{"compound": "Ti12In3Al", "space_group": "#123", "method": "r²SCAN", "net magnetization [μ_B/atom]": 1.07}